Within HSE06, Cu2CdI3Br in Cm is found to have a calculated band gap of 2.39 eV.
The (001) surface of Ti2Ga in Cmcm (4.5 Å film) was studied in mBEEF, where its mean density of states in a window of roughly ±0.2 eV centred on EF equals 1.620 states/eV per atom.
V3Si on a Si(110) substrate, with interfacial Sc was studied in r2SCAN with HSE06 band edges (remark: this method failed its lab check), where its Ec − EF at the interface equals 0.34 eV and its EF − Ev at the interface equals 0.77 eV.
Ti3TaRu2 in P4/mmm, #123 was studied in r²SCAN, where its 400–700 nm absorption cross section per volume of a sphere in water in the small-particle limit equals 8.8 μm²/μm³ and its 700–1350 nm absorption cross section per volume of a sphere in water in the small-particle limit equals 4.0 μm²/μm³.